Computed values

| Crystal | Symmetry | Functional | Result |
|---|---|---|---|
| spinel MgRh2O4 | - | DFT-r2SCAN | unit cell volume (Z = 8) 624.4 Å³; volume per atom 11.15 Å³ |
| In5P2As3 | R3m, no. 160 | DFT-PBEsol | unit cell volume (hexagonal axes, 30 atoms) 810.9 Å³; volume per atom 27.03 Å³ |
| Eu13Mn4Hg7 | R3m | PBE+U | unit cell volume (hexagonal axes, 72 atoms) 2368 Å³; volume per atom 32.89 Å³ |
| Ni5Au2Sb | I4/mmm, no. 139 | MACE-MPA-0 (machine-learned potential) | unit cell volume (Z = 2) 220.4 Å³ |
| K3YV2O8 | P-3m1 | r²SCAN+SOC | unit cell volume (Z = 1) 228.2 Å³; volume per atom 16.30 Å³ |
| K4Fe2O5 | P21/c, no. 14 | r²SCAN+U | unit cell volume 367.6 Å³; number of formula units Z 2 |
| iron aluminate spinel | - | optB88-vdW | unit cell volume 548.2 Å³; number of atoms in the cell 56 |
| Na3SeF | Pm-3m, no. 221 | GAM | unit cell volume (Z = 1) 97.55 Å³; volume per atom 19.51 Å³ |
| LaPtSn2Si | I4mm, no. 107 | DFT-r2SCAN | unit cell volume (10 atoms) 229.7 Å³; volume per atom 22.97 Å³ |
| scheelite-type potassium periodate | - | PBE+D3 | unit cell volume 421.2 Å³; number of formula units Z 4 |
| RbTlSnS2 | C2/m, no. 12 | r²SCAN+rVV10 | unit cell volume 627.8 Å³; number of formula units Z 4 |
| Al2BN3 | I-4m2, no. 119 | RPBE | unit cell volume 109.6 Å³; number of formula units Z 2 |